Calculated properties

According to GGA-PBEsol, Co5Ni4CuAg2 (Cm) has a unit cell volume of 278.0 Å³ and a number of atoms in the cell of 24. At the r²SCAN level, Dy11In6Si4 (I4/mmm) shows a unit cell volume (84 atoms) of 2113 Å³. According to Vashishta (force field), alpha-quartz SiO2 (P3221) has a unit cell volume (Z = 3) of 113.1 Å³ and a volume per atom of 12.57 Å³. According to PBE+SOC, WC-type tantalum(IV) carbide has a cell volume V (Z = 1) of 23.26 Å³ and a volume per atom of 11.63 Å³. According to LAK, CuAu-I ordered As2GaIn has a cell volume V of 107.2 Å³, a number of formula units Z of 1 and a volume per atom of 26.79 Å³. At the GGA-PBEsol level, La6Pb2Si (Amm2) shows a cell volume of 556.7 Å³, a number of formula units Z of 2 and a volume per atom of 30.93 Å³. According to r²SCAN, GaInPd2Sc4 (R-3m) has a conventional cell volume (hexagonal axes) of 462.7 Å³ and a number of formula units Z of 3. According to SevenNet-l3i5 (machine-learned potential), Sc4P2SbAsO16 (Immm) has a volume of the unit cell of 510.7 Å³, a number of formula units Z of 2 and a volume per atom of 10.64 Å³. According to r²SCAN, CuF3Fr (C2) has a unit cell volume of 533.4 Å³ and a number of atoms in the cell of 30. According to rMS-RPBEl, W5Ta (P4/mmm) has a unit cell volume of 96.48 Å³ and a number of formula units Z of 1. According to PET-MAD-S 1.6 (machine-learned potential), MoNb2Ta8W (I4/mmm) has a cell volume V of 425.1 Å³ and a number of atoms in the cell of 24. According to r²SCAN, In3SnZn2 (P4/mmm) has a unit cell volume (Z = 1) of 135.0 Å³.